Ba3ScZr2O9 (space group P-3m1, no. 164) by r²SCAN => molecular-field ordering temperature 105 K, ΘCW 104 K, magnon band width 738 meV
Cs2CrSe2S (space group C2/c, no. 15) by r²SCAN+rVV10 => molecular-field ordering temperature 179 K, ΘCW 179 K, magnon band width 86 meV